DFT results

* In2Ni4GdLa in #25: r2SCAN Bader partial charge averaged over La sites 1.29 e, Bader partial charge averaged over Gd sites 1.45 e, Bader partial charge averaged over Ni sites -0.49 e, Bader partial charge averaged over In sites -0.38 e
* Sm3NiGaS7 in P63: r2SCAN Bader partial charge averaged over Sm sites 1.98 e, Bader partial charge averaged over Ni sites 0.82 e, Bader partial charge averaged over Ga sites 1.32 e, Bader partial charge averaged over S sites -1.15 e
* Pb(SCN)Cl in Pnma: r2SCAN Bader partial charge averaged over Pb sites 1.36 e, Bader partial charge averaged over C sites 0.56 e, Bader partial charge averaged over N sites -1.41 e, Bader partial charge averaged over S sites 0.16 e, Bader partial charge averaged over Cl sites -0.67 e
* YFe2GeSi in I4mm: r2SCAN Bader partial charge averaged over Y sites 1.68 e, Bader partial charge averaged over Fe sites 0.10 e, Bader partial charge averaged over Ge sites -1.09 e, Bader partial charge averaged over Si sites -0.79 e
* Ag5Br4Cl2 in #12: r2SCAN+rVV10 Bader partial charge averaged over Ag sites 0.58 e, Bader partial charge averaged over Br sites -0.42 e, Bader partial charge averaged over Cl sites -0.60 e
* TiPrKO4 in #129: r2SCAN Bader partial charge averaged over K sites 0.84 e, Bader partial charge averaged over Pr sites 2.18 e, Bader partial charge averaged over Ti sites 2.27 e, Bader partial charge averaged over O sites -1.32 e
* NaNiF3 in Pnma: r2SCAN+U Bader partial charge averaged over Na sites 0.91 e, Bader partial charge averaged over Ni sites 1.49 e, Bader partial charge averaged over F sites -0.80 e
* Ag3SnSe2S2 in C2: r2SCAN+rVV10 Bader partial charge averaged over Ag sites 0.41 e, Bader partial charge averaged over Sn sites 1.40 e, Bader partial charge averaged over Se sites -0.57 e, Bader partial charge averaged over S sites -0.75 e
* Rh4MnCa2As3 in #115: r2SCAN Bader partial charge averaged over Ca sites 1.42 e, Bader partial charge averaged over Mn sites 0.72 e, Bader partial charge averaged over Rh sites -0.63 e, Bader partial charge averaged over As sites -0.35 e
* ScLa2Tl3Te6 in #12: r2SCAN+rVV10 Bader partial charge averaged over Tl sites 0.49 e, Bader partial charge averaged over La sites 1.72 e, Bader partial charge averaged over Sc sites 1.71 e, Bader partial charge averaged over Te sites -1.10 e
* AgRbCsP in #11: r2SCAN+rVV10 Bader partial charge averaged over Cs sites 0.69 e, Bader partial charge averaged over Rb sites 0.73 e, Bader partial charge averaged over Ag sites -0.20 e, Bader partial charge averaged over P sites -1.23 e
* ZnMn6P4 in #187: r2SCAN Bader partial charge averaged over Mn sites 0.69 e, Bader partial charge averaged over Zn sites 0.56 e, Bader partial charge averaged over P sites -1.17 e
* ZrRh2Al5 in I4/mmm: r2SCAN Bader partial charge averaged over Zr sites 0.92 e, Bader partial charge averaged over Rh sites -2.68 e, Bader partial charge averaged over Al sites 0.89 e
* ScCuAu in I4mm: r2SCAN Bader partial charge averaged over Sc sites 1.62 e, Bader partial charge averaged over Cu sites -0.39 e, Bader partial charge averaged over Au sites -1.24 e
* Nb6SrK2Cl18 in #148: r2SCAN Bader partial charge averaged over K sites 0.90 e, Bader partial charge averaged over Sr sites 1.66 e, Bader partial charge averaged over Nb sites 1.39 e, Bader partial charge averaged over Cl sites -0.66 e
* Nb2Ra3S7 in #139: r2SCAN+rVV10 Bader partial charge averaged over Ra sites 1.54 e, Bader partial charge averaged over Nb sites 1.90 e, Bader partial charge averaged over S sites -1.21 e